Calculated properties

r2SCAN+rVV10 predicts that Y4GeBi2 (I-42d) has a net magnetic moment of 1.97 μB/formula unit.
r2SCAN predicts that CoFe2S3 (#44) has a net magnetic moment of 0.00 μB/formula unit.
r2SCAN predicts that YCo3 (#63) has a net magnetic moment of 4.19 μB/formula unit.
PBE predicts that NaCl-type zirconium monophosphide has a net magnetic moment of 0.00 μB/formula unit.
SCAN+rVV10 gives TiFe2B4 (#71) a net magnetic moment of 3.57 μB/formula unit.
r2SCAN predicts that ScFe10Co5Be32 (F-43m) has a net magnetic moment of 31.03 μB/formula unit.
r2SCAN gives RaIr2P2 (#154) a net magnetic moment of 0.00 μB/formula unit.
PBEsol predicts that Ba31YO31N (#12) has a net magnetic moment of 0.00 μB/formula unit.
r2SCAN gives LiVRuSi (#216) a net magnetic moment of 0.00 μB/formula unit.
PBE gives B2 HfCo (#221) a net magnetic moment of 0.9 μB/formula unit.
r2SCAN predicts that KAuTe2 (Pmmm) has a net magnetic moment of 0.00 μB/formula unit.
r2SCAN gives Cr7Te8 (#12) a net magnetic moment of 26.00 μB/formula unit.